DFT results

a-Al2O3/crystalline PtRh interface, with 7 interfacial O atoms per nm²; DFT (r2SCAN) (remark: a learned potential made the glass); Φm of the separated electrode 6.336 eV; work per unit area to separate the interface without relaxation 1.537 J m⁻²
a-ZrO2/crystalline Cr3Nb interface, with 4.5 interfacial O atoms per nm²; DFT (r2SCAN) (remark: a learned potential made the glass); Φm of the separated electrode 4.837 eV; work per unit area to separate the interface without relaxation 3.123 J m⁻²
Mo on amorphous HfO2; DFT (r2SCAN) (remark: a learned potential made the glass); Φm of the separated electrode 4.019 eV; work per unit area to separate the interface without relaxation 2.770 J m⁻²
a-HfO2/crystalline NbZrN2 interface, with 2 interfacial O atoms per nm²; DFT (r2SCAN) (remark: a learned potential made the glass); Φm of the separated electrode 4.728 eV; work per unit area to separate the interface without relaxation 4.079 J m⁻²